First-principles data

PBE0 run on monoclinic HfO2, O-site S complexed with a missing Hf atom (S_{O}–V_{Hf}) (remark: S_O–v_Hf(0) can rearrange into a lower defect; S_O–v_Hf can rearrange into a lower defect; the host may rearrange around v_Hf(0)) finished: complex binding energy (energy released on pairing) for S_{O}⁰ + V_{Hf}⁰ -> (S_{O}–V_{Hf})⁰ = 7.25 eV